GGA-PBEsol run on NbSnTi₂ (P4₂/mmc), Ge_Sn defect, site fraction 1/8 finished: DOS near EF (about ±0.4 eV) = 1.355 states/eV per atom
r²SCAN run on ScNi2B2 (I4/mmm) finished: elastic shear modulus = 120 GPa, Young's modulus = 304 GPa, negative ratio of transverse to axial strain = 0.27, density = 6.05 g/cm^3, bulk modulus = 216 GPa, universal anisotropy index A^U = 0.94
GGA-PBEsol run on ZnInGaSe4 (I-4) finished: lowest ω_opt(Γ) (< 0 if imaginary) = 67.54 cm⁻¹
r2SCAN+SOC run on NNa₂O₂P (Cmc2₁) finished: valence-band spin splitting Δv = 1 meV, spin-orbit-induced spin splitting in the conduction band = 0.00 meV